Simulation summary

DFT (r2SCAN) run on Tm2O2Se [P-3m1] finished: unit cell volume (Z = 1) = 81.90 Å³
DFT (r2SCAN) run on hexagonal Zr₆MnBi₂ [P6̄2m] finished: volume of the unit cell (9 atoms) = 204.0 Å³
PET-OMAD-S (machine-learned potential) run on hexagonal MgTl₂P₂ [P6₃/mmc] finished: unit cell volume = 238.0 Å³, number of atoms in the cell = 10
PET-OMAD-S (machine-learned potential) run on tetragonal BaGa₂ [P4/nmm] finished: unit cell volume (Z = 2) = 160.8 Å³
hybrid DFT (HSE06) run on MgZn4O5 [I-4m2] finished: cell volume V = 238.2 Å³, number of atoms in the cell = 20
DFT (r2SCAN) run on Al2PAs [Pmc21] finished: conventional cell volume = 173.5 Å³, number of formula units Z = 2
SevenNet-l3i5 (machine-learned potential) run on tetragonal FeNi₅ [P4/mmm] finished: unit cell volume (6 atoms) = 66.29 Å³
revTPSS run on monoclinic Rb₃Ta₂AsS₁₁ [Cc] finished: unit cell volume = 1872 Å³, number of atoms in the cell = 68, volume per atom = 27.53 Å³
rev-vdW-DF2 run on NaSnBr3 [P1] finished: unit cell volume (20 atoms) = 633.7 Å³
optB86b-vdW run on orthorhombic CsMgGaTe₃ [Cmcm] finished: unit cell volume (24 atoms) = 831.4 Å³, volume per atom = 34.64 Å³
DFT (r2SCAN) run on monoclinic La₂Ag₂Zn₃ [C2/m] finished: unit cell volume = 306.0 Å³, number of atoms in the cell = 14
DFT (r2SCAN) run on Na2HoWO4(PO4) [Ibca] finished: unit cell volume = 1483 Å³, number of formula units Z = 8
AM05 run on cubic NaKTe [F4̄3m] finished: unit-cell volume (Z = 4) = 474.1 Å³
MACE-MPA-0+D3(BJ) (machine-learned potential) run on InGaSb2 [P3m1] finished: cell volume = 126.7 Å³, number of formula units Z = 1
DFT (r2SCAN) run on rhombohedral Fe₃GaC [R3̄m] finished: unit cell volume (hexagonal axes) = 169.2 Å³, number of atoms in the cell = 15
HISS run on trigonal VTa₄TiC₆ [P3̄m1] finished: conventional cell volume (Z = 1) = 124.4 Å³
hybrid DFT (HSE06) run on monoclinic BPO₄ [Pc] finished: conventional cell volume (Z = 2) = 127.6 Å³
revPBE+D3 run on orthorhombic SbSBr [Pnma] finished: conventional cell volume (Z = 4) = 302.8 Å³
DFT (r2SCAN) run on trigonal V₂W₇ [P3̄m1] finished: cell volume V (9 atoms) = 137.6 Å³
OFR2 run on tetragonal LuIrSi₃ [I4mm] finished: unit cell volume = 165.3 Å³, number of atoms in the cell = 10, volume per atom = 16.53 Å³
DFT (LDA) run on hexagonal ZnPbTi₄N₂ [P6̄m2] finished: conventional cell volume (8 atoms) = 107.7 Å³
MACE-MPA-0 (machine-learned potential) run on trigonal TiSiO₄ [P3̄m1] finished: cell volume V = 246.9 Å³, number of atoms in the cell = 12
MACE-MPA-0 (machine-learned potential) run on tetragonal CsRb₂TcO₄ [I4̄2m] finished: cell volume (16 atoms) = 370.7 Å³, volume per atom = 23.17 Å³
r2SCAN+rVV10 run on trigonal MnTa₃Se₈ [P3̄m1] finished: unit-cell volume (12 atoms) = 271.1 Å³, volume per atom = 22.59 Å³
DFT (r2SCAN) run on orthorhombic Al₂O₂Te [Cmmm] finished: conventional cell volume = 248.4 Å³, number of atoms in the cell = 10
HSE12 run on trigonal Co₂Ga₂Ge [P3̄m1] finished: unit-cell volume (5 atoms) = 65.14 Å³
r2SCAN+rVV10 run on trigonal CaCdO₂ [P3₁21] finished: conventional cell volume = 192.3 Å³, number of formula units Z = 3, volume per atom = 16.02 Å³
DFT (r2SCAN) run on monoclinic Ag₂MgF₆ [P2₁/c] finished: unit-cell volume = 241.6 Å³, number of formula units Z = 2
r2SCAN+D3(BJ) run on trigonal HfPt₂S₃Se₃ [P3m1] finished: unit cell volume (Z = 1) = 189.1 Å³
rev-vdW-DF2 run on CdCl2-type CoCl₂ [R3̄m] finished: volume of the conventional unit cell (hexagonal axes, 9 atoms) = 180.7 Å³
PBE+D3(BJ) run on 2H-SnS₂ [P3̄m1] finished: unit cell volume = 67.70 Å³, number of atoms in the cell = 3, volume per atom = 22.57 Å³
DFT (r2SCAN) run on tetragonal CoNi₄Ga₆ [P4/mmm] finished: unit-cell volume (Z = 1) = 139.2 Å³, volume per atom = 12.65 Å³